Simulation summary

We ran r2SCAN+rVV10 on MnSI (Pmmn) and found that its sliding energy barrier is 3.84 meV Å⁻² and its sliding barrier ΔE_slide (larger value if there are two inequivalent gaps) is 3.84 meV Å⁻².
We ran r2SCAN+D4 on WTe2 (P-62c) and found that its sliding energy barrier is 0.21 meV Å⁻² and its sliding barrier ΔE_slide (larger value if there are two inequivalent gaps) is 0.21 meV Å⁻².
We ran r2SCAN+rVV10 on Hf2GeTe2 (P-3c1) and found that its sliding energy barrier is 0.34 meV Å⁻² and its sliding barrier ΔE_slide (larger value if there are two inequivalent gaps) is 0.34 meV Å⁻².
When GaAlS3 (P321) is calculated with r2SCAN+rVV10, the sliding energy barrier is 0.17 meV Å⁻² and the sliding barrier ΔE_slide (larger value if there are two inequivalent gaps) is 0.20 meV Å⁻².